Calculations on Hf3Ge(100) [P42/n] deposited on ZnO(11-20) [P63mc] with r²SCAN+rVV10 (remark: this method failed a lab check: work of separation) yield a W_sep of 3.43 J/m2. Calculations on Ge3N4(10-10) [P31c] deposited on Li3NbO4(110) [I-43m] with r²SCAN+rVV10 yield a W_sep of 1.28 J/m2, a shortest nearest-neighbour distance across the interface of 1.82 Å and an interface dipole barrier of 2.01 eV. Calculations on F-43m ScNiBi(110) on F-43m InP(110) with r²SCAN+rVV10 yield a W_sep of 2.00 J/m2, a shortest nearest-neighbour distance across the interface of 2.22 Å and an interface dipole barrier of -0.114 eV. With r²SCAN+rVV10, we obtain for Fm-3m Pt(100) on I4/mcm Hf2Ge(211), fit 2 a W_sep of 5.55 J/m2, a shortest nearest-neighbour distance across the interface of 2.37 Å and a CPD of 1.60 eV. Calculations on SrSn(010) [Cmcm] deposited on InSe(0001) [R3m] with r²SCAN+rVV10 (remark: this method failed a lab check: work of separation) yield a W_sep of 0.61 J/m2. Calculations on ScF3(110) [Pm-3m] deposited on Si(110) [Fd-3m], coincidence cell 2 with r²SCAN+rVV10 yield a W_sep of 1.30 J/m2, a shortest nearest-neighbour distance across the interface of 1.73 Å and an interface dipole barrier of -0.0812 eV. Calculations on GeSe(100) [Pnma] deposited on AlN(10-10) [P63mc] with r²SCAN+rVV10 yield a W_sep of 0.979 J/m2, a shortest nearest-neighbour distance across the interface of 1.98 Å and an interface dipole barrier of -0.285 eV. Calculations on Na(110) [Im-3m] deposited on PdCoO2(01-12) [R-3m] with r²SCAN+rVV10 yield a W_sep of 1.45 J/m2, a shortest nearest-neighbour distance across the interface of 2.22 Å and a CPD of -2.20 eV. With r²SCAN+rVV10, we obtain for LiYF4(101) with a Rh(001) overlayer (remark: this method failed a lab check: a work of adhesion's change between two substrates) a W_sep of 0.60 J/m2, a work of adhesion (capped at twice the metal surface energy) of 0.60 J/m2 and a contact angle of 144 deg. Calculations on Ba2CaWO6(101) [I4/m] deposited on InGa3N4(010) [Cm] [wurtzite (11-20)] with r²SCAN+rVV10 yield a W_sep of 1.39 J/m2, a shortest nearest-neighbour distance across the interface of 1.93 Å and an interface dipole barrier of -2.74 eV. Calculations on Ti2AlN(10-10) [P63/mmc] deposited on GaN(10-10) [P63mc] with r²SCAN+rVV10 (remark: this method failed a lab check: work of separation) yield a W_sep of 1.67 J/m2. Calculations on Al2O3(0001) [R-3c] deposited on MgI2(0001) [P-3m1] with r²SCAN+rVV10 yield a W_sep of 0.316 J/m2, a shortest nearest-neighbour distance across the interface of 2.91 Å and an interface dipole barrier of 0.364 eV. Calculations on Pt2Si(101) [I4/mmm] deposited on Sr4P2O(001) [I4/mmm] with r²SCAN+rVV10 (remark: this method failed a lab check: work of separation) yield a W_sep of 1.57 J/m2. With r²SCAN+rVV10, we obtain for WSi2(001) [I4/mmm] deposited on MgSe2(100) [Pa-3] (remark: this method failed a lab check: work of separation) a W_sep of 1.14 J/m2. Calculations on ScF3(110) [Pm-3m] deposited on Bi2O2Se(103) [I4/mmm], coincidence cell 2 with r²SCAN+rVV10 yield a W_sep of 0.804 J/m2, a shortest nearest-neighbour distance across the interface of 2.03 Å and an interface dipole barrier of 2.93 eV. Calculations on Fm-3m Pd(110) on P-4m2 Ga2AsP(100) [zincblende (110)] with r²SCAN+rVV10 (remark: this method failed a lab check: work of separation) yield a W_sep of 3.04 J/m2. Calculations on PbTiO3(100) [Pm-3m] deposited on Sb2Se3(100) [Pnma] with r²SCAN+rVV10 yield a W_sep of 0.395 J/m2, a shortest nearest-neighbour distance across the interface of 2.70 Å and an interface dipole barrier of 0.381 eV. Calculations on LaCuOSe(101) [P4/nmm] deposited on Pr2O2S(01-11) [P-3m1] with r²SCAN+rVV10 yield a W_sep of 0.71 J/m2, a shortest nearest-neighbour distance across the interface of 2.24 Å and an interface dipole barrier of 0.46 eV. With r²SCAN+rVV10, we obtain for C2/m Sr2Ru3O10(10-1) on Fm-3m Pt(100) a W_sep of 2.26 J/m2, a shortest nearest-neighbour distance across the interface of 1.91 Å and a CPD of -0.67 eV. With r²SCAN+rVV10, we obtain for Nb(110) [Im-3m] deposited on TaO2(110) [P42/mnm] a W_sep of 3.02 J/m2, a shortest nearest-neighbour distance across the interface of 2.10 Å and a CPD of 1.13 eV. With r²SCAN+rVV10, we obtain for Pa-3 SrN2O6(111) on P-3m1 SrZn2As2(0001) a W_sep of 0.283 J/m2, a shortest nearest-neighbour distance across the interface of 2.22 Å and an interface dipole barrier of -0.0954 eV. With r²SCAN+rVV10, we obtain for In(101) [I4/mmm] deposited on ZnSe(110) [F-43m] (remark: this method failed a lab check: work of separation) a W_sep of 0.444 J/m2. Calculations on NiSi2(111) [Fm-3m] deposited on ZrS2(0001) [P-3m1] with r²SCAN+rVV10 (remark: this method failed a lab check: work of separation) yield a W_sep of 0.98 J/m2. With r²SCAN+rVV10, we obtain for Ti(0001) [P63/mmc] deposited on Ge(111) [Fd-3m], coincidence cell 2 (remark: this method failed a lab check: work of separation) a W_sep of 3.17 J/m2. Calculations on Ta3B2(100) [P4/mbm] deposited on Sr2TiO4(110) [I4/mmm] with r²SCAN+rVV10 (remark: this method failed a lab check: work of separation) yield a W_sep of 2.01 J/m2. Calculations on LaSF(001) [P4/nmm] deposited on AlAs(100) [F-43m] with r²SCAN+rVV10 yield a W_sep of 1.15 J/m2, a shortest nearest-neighbour distance across the interface of 2.51 Å and an interface dipole barrier of -0.96 eV. Calculations on PbSe(110) [Fm-3m] deposited on Sr2B2O5(001) [P21/c] with r²SCAN+rVV10 yield a W_sep of 0.553 J/m2, a shortest nearest-neighbour distance across the interface of 2.42 Å and an interface dipole barrier of 1.52 eV. Calculations on Cu2CdSnTe4(001) [I-42m] deposited on Rb2CaH4(001) [I4/mmm] with r²SCAN+rVV10 yield a W_sep of 0.56 J/m2, a shortest nearest-neighbour distance across the interface of 1.60 Å and an interface dipole barrier of 2.06 eV. With r²SCAN+rVV10, we obtain for HfW2(100) [Fd-3m] deposited on Gd3BiO3(100) [C2/m] (remark: this method failed a lab check: work of separation) a W_sep of 2.13 J/m2. Calculations on MoC(11-20) [P-6m2] deposited on Zr3GeO8(101) [I-42m] with r²SCAN+rVV10 (remark: this method failed a lab check: work of separation) yield a W_sep of 2.13 J/m2. With r²SCAN+rVV10, we obtain for Mn2Au(001) [I4/mmm] deposited on AgInO2(01-12) [R-3m] (remark: this method failed a lab check: work of separation) a W_sep of 2.47 J/m2. Calculations on NiBr2(0001) [R-3m] deposited on SrCeN2(10-14) [R-3m] with r²SCAN+rVV10 yield a W_sep of 0.55 J/m2, a shortest nearest-neighbour distance across the interface of 3.29 Å and an interface dipole barrier of 1.81 eV.